Simulation summary

GGA-PBEsol predicts that titanium ruthenium oxide (TiRuO3) (space group No. 148) has a conventional cell volume (hexagonal axes) of 305.6 Å³ and a number of atoms in the cell of 30.
r²SCAN predicts that Li2PrDyO2Se2 (space group No. 99) has a conventional cell volume (8 atoms) of 141.9 Å³.
PBE+D3(BJ) gives NbWS2Se2 (space group Pm) a conventional cell volume of 114.3 Å³ and a number of atoms in the cell of 6.
PET-MAD-S 1.6 (machine-learned potential) gives Pb3GeSi14C2 (space group No. 6) a conventional cell volume (Z = 1) of 416.6 Å³.
PET-OMAD-S (machine-learned potential) gives zirconium tungsten silicide (ZrW2Si2) (space group No. 127) a conventional cell volume (10 atoms) of 153.5 Å³.
GGA-PBEsol gives indium silver antimonide (In2AgSb) (space group No. 123) a conventional cell volume of 94.04 Å³ and a number of atoms in the cell of 4.
MACE-MPA-0 (machine-learned potential) predicts that intermetallic ScPtRhZn (space group No. 119) has a conventional cell volume (Z = 2) of 124.4 Å³.
DFT-LDA predicts that SnBiSbTe4 (space group No. 160) has a conventional cell volume (hexagonal axes, 21 atoms) of 666.9 Å³.
HSE gives cesium iodate (space group No. 160) a conventional cell volume (hexagonal axes, 15 atoms) of 320.0 Å³ and a volume per atom of 21.33 Å³.
r²SCAN predicts that potassium cobalt sulfide (KCoS2) (space group No. 122) has a conventional cell volume of 356.2 Å³ and a number of atoms in the cell of 16.
GGA-PBEsol gives CsKMoBr6 (space group F-43m) a conventional cell volume of 1139 Å³ and a number of atoms in the cell of 36.
TM predicts that zirconium platinum oxide (ZrPtO4) (space group No. 109) has a conventional cell volume of 289.1 Å³ and a number of atoms in the cell of 24.
r²SCAN predicts that Ti2Nb5 (space group I4/mmm) has a conventional cell volume (Z = 2) of 250.2 Å³.
PET-OMAD-S (machine-learned potential) predicts that indium gold selenide (InAu3Se2) (space group No. 47) (remark: doubtful: it relaxed to a cell whose proportions differ from the given one's by over 8%) has a conventional cell volume of 147.8 Å³, a number of atoms in the cell of 6 and a volume per atom of 24.64 Å³.
SCAN gives omega-tungsten diboride a conventional cell volume of 108.5 Å³ and a number of formula units Z of 4.
optB88-vdW gives LaAg2 (space group I4/mmm) a conventional cell volume (Z = 2) of 149.7 Å³.
GGA-PBEsol gives intermetallic Mg4IrCu (space group No. 97) a conventional cell volume (Z = 2) of 214.4 Å³.
r²SCAN predicts that TlBiTe2 (space group R3m) has a conventional cell volume (hexagonal axes) of 434.6 Å³ and a number of atoms in the cell of 12.
PET-OMAD-S (machine-learned potential) gives h-tungsten(VI) oxide (space group No. 191) a conventional cell volume of 180.6 Å³, a number of atoms in the cell of 12 and a volume per atom of 15.05 Å³.
MACE-MPA-0+D3(BJ) (machine-learned potential) predicts that K2HgTiSe4 (space group I-42m) has a conventional cell volume (16 atoms) of 429.4 Å³ and a volume per atom of 26.83 Å³.
MACE-MPA-0 (machine-learned potential) gives intermetallic MnFePt3Ni3 (space group No. 115) a conventional cell volume of 106.7 Å³ and a number of formula units Z of 1.
r2SCAN+rVV10 gives Rb2RuBrCl5 (space group No. 107) a conventional cell volume of 487.1 Å³, a number of formula units Z of 2 and a volume per atom of 27.06 Å³.
DFT-LDA predicts that Nb2Ir2SiGe (space group P-6m2) has a conventional cell volume of 89.07 Å³, a number of atoms in the cell of 6 and a volume per atom of 14.85 Å³.
rev-vdW-DF2 predicts that intermetallic Co3Fe (space group No. 221) has a conventional cell volume of 43.29 Å³ and a number of formula units Z of 1.
GGA-PBEsol gives SiTe3 (space group P4/mmm) a conventional cell volume (4 atoms) of 112.3 Å³ and a volume per atom of 28.08 Å³.
PW91 predicts that intermetallic Al2Mo (space group No. 123) has a conventional cell volume (3 atoms) of 58.26 Å³.
HSE gives SrPbSi5N8 (space group No. 31) a conventional cell volume (30 atoms) of 366.3 Å³.
GGA-PBEsol predicts that intermetallic TaNb2W5 (space group No. 69) has a conventional cell volume (Z = 4) of 520.6 Å³.
rMS-RPBEl gives K2Ag2TiSe4 (space group C222) a conventional cell volume (Z = 2) of 534.7 Å³ and a volume per atom of 29.71 Å³.
r²SCAN predicts that Ba2(BO3)Br (space group No. 164) has a conventional cell volume of 293.4 Å³, a number of atoms in the cell of 14 and a volume per atom of 20.96 Å³.
GGA-PBEsol gives lanthanum yttrium gallium oxide (LaYGa2O6) (space group No. 123) a conventional cell volume (10 atoms) of 112.3 Å³.
BEEF-vdW gives intermetallic Pt3In (space group No. 194) a conventional cell volume (Z = 2) of 136.2 Å³.